Calculated properties

| formula | symmetry | theory | remark | net moment [μB per formula unit] |
|---|---|---|---|---|
| B6CoFe2Ni3 | No. 38 | GGA-PBE | another spin order may be lower | 2.61 |
| Al2CaP2 | No. 194 | r²SCAN | - | 0.00 |
| Br2CaCl4Gd2NaO5Y3 | No. 8 | r²SCAN | - | 0.00 |
| Bi2HgTe4 | No. 164 | r2SCAN+rVV10 | - | 0.00 |
| Gd2MgMnO6 | P21/c | GGA-PBE | - | 0.00 |
| C4MoNb3 | No. 221 | r²SCAN | - | 0.00 |
| Pt3Rh6Se16 | No. 2 | r2SCAN+rVV10 | - | 0.00 |
| CoPdPt2 | No. 123 | PBEsol+SOC | - | 2.67 |
| Mg5O6V | No. 12 | r2SCAN+U | - | 0.00 |
| Co3Fe2Mn4 | No. 12 | HSE | another spin order may be lower | 25.36 |
| Ba6WO6F6 | R-3 | r2SCAN+rVV10 | - | 0.00 |
| AsCoP | No. 14 | r²SCAN | - | 0.00 |
| Ba5GeN2 | No. 11 | r2SCAN+rVV10 | the magnetic order is undecided | 0.45 |
| Co4IrNi3 | No. 12 | r²SCAN | another spin order may be lower | 10.03 |
| BaP2Rh2 | No. 139 | r2SCAN+rVV10 | - | 0.00 |
| Au2CdSe4Sn | No. 15 | r²SCAN | - | 0.00 |
| AlLiMgS4Zn | No. 7 | r²SCAN | - | 0.00 |
| Co2Fe3Pd5 | No. 12 | LDA | another spin order may be lower | 14.39 |
| CoNaNi2O6 | No. 12 | r2SCAN+U+rVV10 | - | 0.00 |
| MgV10Cu7 | Amm2 | r²SCAN | - | 0.03 |
| CoPPt | No. 62 | r²SCAN | - | 0.00 |
| rock salt NTh | - | GGA-PBEsol | - | 0.00 |
| Cu32Ga15Sc16Si | No. 229 | r²SCAN | - | 0.00 |
| As9Ge3PtSc | No. 6 | r2SCAN+rVV10 | - | 0.00 |
| Al6P8YZn2 | No. 156 | r²SCAN | - | 0.00 |
| AlMn3 | No. 139 | GGA-PBE | - | 1.43 |
| Cl6FeGa | No. 146 | rev-vdW-DF2 | doubtful: the run may have ended in a false, metastable or unconverged electronic or spin state; another spin order may be lower | 1.00 |
| Li2NiO7V2 | No. 4 | PBE+U | another spin order may be lower | 2.00 |
| F7NaNi3 | No. 74 | PBE+U | - | 0.00 |
| Cu2La2SeTe3 | No. 2 | r²SCAN | - | 0.00 |
| Sc6Al2N | Fm-3m | r²SCAN | the magnetic order is undecided | 0.83 |
| AlLa2O6Rh | No. 26 | r²SCAN | - | 0.00 |